Computed values

We ran MACE-MPA-0 (machine-learned potential) on SrSi<sub>4</sub>O<sub>9</sub> [C2] and found that its cell volume V is 316.1 Å³, its number of formula units Z is 2 and its volume per atom is 11.29 Å³.
We ran r2SCAN on Nb<sub>3</sub>V<sub>4</sub>Sn<sub>2</sub> [P-3m1] and found that its cell volume V is 147.8 Å³ and its number of formula units Z is 1.
When AgCoAl [R3m] is calculated with PBE, the cell volume V (hexagonal axes, 9 atoms) is 130.8 Å³.
When NiGe<sub>2</sub> [Pnnm] is calculated with SevenNet-0 (machine-learned potential), the cell volume V (6 atoms) is 96.16 Å³ and the volume per atom is 16.03 Å³.
We ran r2SCAN on MoRu2Al [Fm-3m] and found that its cell volume V (16 atoms) is 225.2 Å³.
When Ag3TlZrS4 [P-43m] is calculated with HSE06, the cell volume V (Z = 1) is 251.5 Å³.
We ran r2SCAN on Rb2CuSbSe4 [P21/m] and found that its cell volume V (16 atoms) is 556.5 Å³.
When In2SbP [I-42d] is calculated with r2SCAN+rVV10, the cell volume V is 474.9 Å³ and the number of atoms in the cell is 16.
We ran HSE06 on ZrRh<sub>2</sub>Ag [P4/mmm] and found that its cell volume V (Z = 1) is 63.39 Å³ and its volume per atom is 15.85 Å³.
When CSi<sub>7</sub> [I-42m] is calculated with PBEsol, the cell volume V (Z = 2) is 274.0 Å³ and the volume per atom is 17.13 Å³.
When NiFeCl<sub>4</sub> [Imma] is calculated with PBE, the cell volume V is 515.3 Å³ and the number of formula units Z is 4.
We ran PBEsol on Cu<sub>10</sub>InPb [Pmmm] and found that its cell volume V (Z = 1) is 158.7 Å³.
When KOsBeH<sub>7</sub> [P-1] is calculated with r2SCAN, the cell volume V is 224.0 Å³, the number of formula units Z is 2 and the volume per atom is 11.20 Å³.
When CdSe [Cmc21] is calculated with LDA, the cell volume V is 215.9 Å³, the number of formula units Z is 4 and the volume per atom is 26.99 Å³.
We ran GFN1-xTB (tight binding) on ZrTi5N6 [C2/m] and found that its cell volume V is 222.1 Å³ and its number of atoms in the cell is 24.
When Bi<sub>2</sub>Po<sub>2</sub>Te [P-3m1] is calculated with rev-vdW-DF2, the cell volume V is 185.3 Å³, the number of atoms in the cell is 5 and the volume per atom is 37.06 Å³.